With WC, we obtain for ordered Rb0.5K0.5Ba0.5Sr0.5Cl3 (R3) a volume of the unit cell (hexagonal axes, 30 atoms) of 1051 Å³. Calculations on n = 3 Ruddlesden-Popper Ba4Pb3O10 with r²SCAN yield a cell volume V (34 atoms) of 563.9 Å³ and a volume per atom of 16.58 Å³.